Calculated properties

monoclinic NaPu(HF2)2F2 (P21/c); r²SCAN+U; abs(m_spin) on Pu (SOC) 4.29 μ_B
cubic Rb4CdNp3O12 (Im-3m); r²SCAN+U; abs(m_spin) on Np (SOC) 0.93 μ_B
tetragonal USF (P4/nmm); r²SCAN; abs(m_spin) on U (SOC) 2.40 μ_B; total spin moment (SOC included) 2.84 μB per formula unit
monoclinic K2ReBr2Cl4 (C2/m); r²SCAN+rVV10; abs(m_spin) on Re (SOC) 1.78 μ_B
rhombohedral Li3SrOsN3 (R-3); r²SCAN; abs(m_spin) on Os (SOC) 0.36 μ_B
monoclinic Na2FeIrO6 (Cm); r²SCAN+U; abs(m_spin) on Fe (SOC) 3.89 μ_B; abs(m_spin) on Ir (SOC) 0.52 μ_B
monoclinic BaFeNpO5 (C2/c); r²SCAN+U; abs(m_spin) on Fe (SOC) 3.32 μ_B; abs(m_spin) on Np (SOC) 1.03 μ_B; total spin moment (SOC included) 4.94 μB per formula unit
triclinic Eu3AuO6 (P-1); r²SCAN; abs(m_spin) on Eu (SOC) 5.93 μ_B; total spin moment (SOC included) 17.92 μB per formula unit
monoclinic CeAl2PuO6 (C2); r²SCAN+U; abs(m_spin) on Ce (SOC) 0.95 μ_B; abs(m_spin) on Pu (SOC) 4.36 μ_B; total spin moment (SOC included) 5.84 μB per formula unit
YbRhO3 (Cmcm); r²SCAN; abs(m_spin) on Yb (SOC) 0.74 μ_B
hexagonal FrNiI3 (P63/mmc); r²SCAN+U+rVV10; abs(m_spin) on Ni (SOC) 1.54 μ_B
Na2Ag2NpS4 (C2/m); r²SCAN; abs(m_spin) on Np (SOC) 2.80 μ_B
Li3NpV2Se6 (P-1); r²SCAN; abs(m_spin) on Np (SOC) 3.06 μ_B; abs(m_spin) on V (SOC) 2.13 μ_B; total spin moment (SOC included) 7.88 μB per formula unit
rhombohedral Mn3SnBr8 (R-3m); r²SCAN+U+rVV10; abs(m_spin) on Mn (SOC) 4.58 μ_B
trigonal NaInNpBr6 (P-31c); r²SCAN+rVV10; abs(m_spin) on Np (SOC) 2.85 μ_B; total spin moment (SOC included) 2.88 μB per formula unit
Cs2Np2(PO4)F7 (P21/c); r²SCAN+U; abs(m_spin) on Np (SOC) 2.46 μ_B; total spin moment (SOC included) 5.74 μB per formula unit
rhombohedral Cu2Cr3SbS8 (R-3m); r²SCAN; abs(m_spin) on Cr (SOC) 2.73 μ_B
monoclinic Sr2AlUS6 (P21/c); r²SCAN; abs(m_spin) on U (SOC) 1.07 μ_B
TlCrH2Cl8 (P-1); r²SCAN+U+rVV10; abs(m_spin) on Cr (SOC) 2.72 μ_B
monoclinic KMnSnI5 (C2/c); r²SCAN+U+rVV10; abs(m_spin) on Mn (SOC) 4.51 μ_B
monoclinic TlCuHgCl5 (C2/c); r²SCAN+U+rVV10; abs(m_spin) on Cu (SOC) 0.58 μ_B
Ac3Mg2TcO9 (P-3m1); r²SCAN; abs(m_spin) on Tc (SOC) 1.11 μ_B; total spin moment (SOC included) 2.00 μB per formula unit
triclinic PuC10O2N2H10Cl4 (P-1); r²SCAN+rVV10; abs(m_spin) on Pu (SOC) 1.48 μ_B; total spin moment (SOC included) 1.85 μB per formula unit
EuIr4B4 (P42/n); r²SCAN; abs(m_spin) on Eu (SOC) 6.58 μ_B
trigonal Ce2PI2 (P-3m1); r²SCAN+rVV10; abs(m_spin) on Ce (SOC) 1.01 μ_B; total spin moment (SOC included) 2.20 μB per formula unit
cubic TiWFe4 (F-43m); r²SCAN; abs(m_spin) on Ti (SOC) 0.32 μ_B; abs(m_spin) on Fe (SOC) 2.45 μ_B; total spin moment (SOC included) 8.90 μB per formula unit
Na2NbI6 (R-3); r²SCAN+rVV10; abs(m_spin) on Nb (SOC) 0.80 μ_B; total spin moment (SOC included) 1.00 μB per formula unit
monoclinic Na2PaMoO6 (C2/m); r²SCAN; abs(m_spin) on Mo (SOC) 0.46 μ_B
monoclinic K3CePa2Te6 (C2/m); r²SCAN+rVV10; abs(m_spin) on Ce (SOC) 1.21 μ_B; abs(m_spin) on Pa (SOC) 1.36 μ_B; total spin moment (SOC included) 4.81 μB per formula unit
cubic Gd2Bi2O7 (Fd-3m); r²SCAN; abs(m_spin) on Gd (SOC) 6.85 μ_B; total spin moment (SOC included) 12.84 μB per formula unit
Sc2Ti2BiSb (I4mm); r²SCAN; abs(m_spin) on Ti (SOC) 1.21 μ_B
tetragonal WCrPt14 (P4/mmm); r²SCAN; abs(m_spin) on Cr (SOC) 3.02 μ_B